Calculated properties

| compound | symmetry | theory | result |
|---|---|---|---|
| Cs4Al3F13 | P4/mmm | DFT (LDA) | volume of the unit cell 299.4 Å³; number of formula units Z 1 |
| Bi2CsLaNa2 | Pbcm, orthorhombic | DFT-r2SCAN | volume of the unit cell 1010 Å³; number of formula units Z 4 |
| LiPt5 | P4/mmm, tetragonal | MS1 | volume of the unit cell 85.76 Å³; number of formula units Z 1 |
| I2V | Pbcn, orthorhombic | r2SCAN+rVV10 | volume of the unit cell 370.1 Å³; number of atoms in the cell 12 |
| O7Re2 | P212121, orthorhombic | optB88-vdW | volume of the unit cell (72 atoms) 1045 Å³ |
| Cd2Pb2Se5Sn | I4mm, tetragonal | DFT-r2SCAN | volume of the unit cell 535.5 Å³; number of formula units Z 2 |
| AlS3Tm | Ama2, orthorhombic | r2SCAN+rVV10 | volume of the unit cell 493.0 Å³; number of atoms in the cell 20; volume per atom 24.65 Å³ |
| In2Ga3AlN6 | P3m1 | DFT-PBEsol | volume of the unit cell 150.6 Å³; number of atoms in the cell 12; volume per atom 12.55 Å³ |